Simulation summary

non-crystalline SiO2–ZrO2 (90 mol% SiO2, 10 mol% ZrO2)
functional: r²SCAN+rVV10
remark: a learned potential made the glass; the cells have voids; this method failed its lab check; its conductivities tend to be low
Allen-Feldman thermal conductivity at 600 K: 1.05 W m⁻¹ K⁻¹

non-crystalline (SiO2)0.758(B2O3)0.174(Al2O3)0.068
functional: r²SCAN+rVV10
remark: a learned potential made the glass; the cells have voids; this method failed its lab check; its conductivities tend to be low
Allen-Feldman thermal conductivity at 100 K: 0.406 W m⁻¹ K⁻¹
Allen-Feldman thermal conductivity at 150 K: 0.562 W m⁻¹ K⁻¹
Allen-Feldman thermal conductivity at 200 K: 0.674 W m⁻¹ K⁻¹
Allen-Feldman thermal conductivity at 250 K: 0.757 W m⁻¹ K⁻¹
Allen-Feldman thermal conductivity at 400 K: 0.910 W m⁻¹ K⁻¹
Allen-Feldman thermal conductivity at 500 K: 0.968 W m⁻¹ K⁻¹

non-crystalline (Ta2O5)0.351(GeO2)0.351(TiO2)0.297
functional: r²SCAN+rVV10
remark: a learned potential made the glass; this method failed its lab check; its conductivities tend to be low
Allen-Feldman thermal conductivity at 100 K: 0.362 W m⁻¹ K⁻¹
Allen-Feldman thermal conductivity at 150 K: 0.489 W m⁻¹ K⁻¹
Allen-Feldman thermal conductivity at 200 K: 0.580 W m⁻¹ K⁻¹
Allen-Feldman thermal conductivity at 250 K: 0.646 W m⁻¹ K⁻¹
Allen-Feldman thermal conductivity at 400 K: 0.764 W m⁻¹ K⁻¹
Allen-Feldman thermal conductivity at 500 K: 0.804 W m⁻¹ K⁻¹

non-crystalline SiO0.181N1.213
functional: r²SCAN+rVV10
remark: a learned potential made the glass; this method failed its lab check; its conductivities tend to be low
Allen-Feldman thermal conductivity at 100 K: 0.490 W m⁻¹ K⁻¹
Allen-Feldman thermal conductivity at 150 K: 0.811 W m⁻¹ K⁻¹
Allen-Feldman thermal conductivity at 200 K: 1.07 W m⁻¹ K⁻¹
Allen-Feldman thermal conductivity at 250 K: 1.26 W m⁻¹ K⁻¹
Allen-Feldman thermal conductivity at 400 K: 1.60 W m⁻¹ K⁻¹
Allen-Feldman thermal conductivity at 500 K: 1.73 W m⁻¹ K⁻¹

non-crystalline (ZnO)0.72(GeO2)0.28
functional: r²SCAN+rVV10
remark: a learned potential made the glass; this method failed its lab check; its conductivities tend to be low
Allen-Feldman thermal conductivity at 600 K: 0.768 W m⁻¹ K⁻¹

amorphous N55Si45 at 3.016 g/cm³
functional: r²SCAN+rVV10
remark: a learned potential made the glass; this method failed its lab check; its conductivities tend to be low
Allen-Feldman thermal conductivity at 600 K: 1.81 W m⁻¹ K⁻¹

non-crystalline Ge5Te79Se16 (at.%)
functional: r²SCAN+rVV10
remark: a learned potential made the glass; this method failed its lab check; its conductivities tend to be low
Allen-Feldman thermal conductivity at 600 K: 0.135 W m⁻¹ K⁻¹

non-crystalline Ge20Sb22Se58 (at.%)
functional: r²SCAN+rVV10
remark: a learned potential made the glass; this method failed its lab check; its conductivities tend to be low
Allen-Feldman thermal conductivity at 600 K: 0.161 W m⁻¹ K⁻¹

amorphous Si91H9 at 2.364 g/cm³
functional: r²SCAN+rVV10
remark: a learned potential made the glass; this method failed its lab check; its conductivities tend to be low
Allen-Feldman thermal conductivity at 600 K: 0.771 W m⁻¹ K⁻¹

amorphous Zr$_{16.8}$Al$_{11.1}$Hf$_{3.9}$Y$_{3.9}$O$_{64.2}$
functional: r²SCAN+rVV10
remark: a learned potential made the glass; this method failed its lab check; its conductivities tend to be low
Allen-Feldman thermal conductivity at 100 K: 0.441 W m⁻¹ K⁻¹
Allen-Feldman thermal conductivity at 150 K: 0.641 W m⁻¹ K⁻¹
Allen-Feldman thermal conductivity at 200 K: 0.790 W m⁻¹ K⁻¹
Allen-Feldman thermal conductivity at 250 K: 0.898 W m⁻¹ K⁻¹
Allen-Feldman thermal conductivity at 400 K: 1.07 W m⁻¹ K⁻¹
Allen-Feldman thermal conductivity at 500 K: 1.13 W m⁻¹ K⁻¹

amorphous Ta38Nb30Zr22Y10 oxide
functional: r²SCAN+rVV10
remark: a learned potential made the glass; this method failed its lab check; its conductivities tend to be low
Allen-Feldman thermal conductivity at 100 K: 0.390 W m⁻¹ K⁻¹
Allen-Feldman thermal conductivity at 150 K: 0.529 W m⁻¹ K⁻¹
Allen-Feldman thermal conductivity at 200 K: 0.629 W m⁻¹ K⁻¹
Allen-Feldman thermal conductivity at 250 K: 0.701 W m⁻¹ K⁻¹
Allen-Feldman thermal conductivity at 400 K: 0.822 W m⁻¹ K⁻¹
Allen-Feldman thermal conductivity at 500 K: 0.861 W m⁻¹ K⁻¹

non-crystalline Sb5Se95 (at.%)
functional: r²SCAN+rVV10
remark: a learned potential made the glass; this method failed its lab check; its conductivities tend to be low
Allen-Feldman thermal conductivity at 100 K: 0.119 W m⁻¹ K⁻¹
Allen-Feldman thermal conductivity at 150 K: 0.124 W m⁻¹ K⁻¹
Allen-Feldman thermal conductivity at 200 K: 0.126 W m⁻¹ K⁻¹
Allen-Feldman thermal conductivity at 250 K: 0.127 W m⁻¹ K⁻¹
Allen-Feldman thermal conductivity at 400 K: 0.128 W m⁻¹ K⁻¹
Allen-Feldman thermal conductivity at 500 K: 0.128 W m⁻¹ K⁻¹

non-crystalline (SiO2)0.605(Al2O3)0.163(GeO2)0.233
functional: r²SCAN+rVV10
remark: a learned potential made the glass; this method failed its lab check; its conductivities tend to be low
Allen-Feldman thermal conductivity at 600 K: 0.941 W m⁻¹ K⁻¹

amorphous Ge10As5Te85
functional: r²SCAN+rVV10
remark: a learned potential made the glass; this method failed its lab check; its conductivities tend to be low
Allen-Feldman thermal conductivity at 600 K: 0.126 W m⁻¹ K⁻¹

non-crystalline (SiO2)0.51(GeO2)0.25(SrO)0.24
functional: r²SCAN+rVV10
remark: a learned potential made the glass; this method failed its lab check; its conductivities tend to be low
Allen-Feldman thermal conductivity at 600 K: 0.719 W m⁻¹ K⁻¹

non-crystalline (In2O3)0.402(Ga2O3)0.346(Al2O3)0.121(ZnO)0.131
functional: r²SCAN+rVV10
remark: a learned potential made the glass; this method failed its lab check; its conductivities tend to be low
Allen-Feldman thermal conductivity at 600 K: 0.889 W m⁻¹ K⁻¹